First-principles data

VAg3SeS3 in R3m by r2SCAN+rVV10 → electron density of states mass 13 m_e, effective density of conduction states at 300 K 1.1e+21 per cm³, distance to the next conduction band 0.00 eV, hole mass 0.83 m_e, hole density of states mass 1.6 m_e, effective density of valence states at 300 K 5e+19 per cm³
PuSrO5 in C2/c by r²SCAN → nearest neighbours (Pu–O) 1.83 Å, nearest neighbours (Sr–O) 2.50 Å
RhIr3Si4 in Pm by r²SCAN → magnetic moment 0.01 μB per atom
PrErH2Cl4 in P-6m2, interstitial Er, in equilibrium with the phases into which the crystal would decompose by r2SCAN+rVV10 with HSE06 band edges (remark: further charges may be stable) → formation energy with Fermi level at valence band top (charge +3) -7.73 eV, formation energy with Fermi level at valence band top (charge +2) -4.84 eV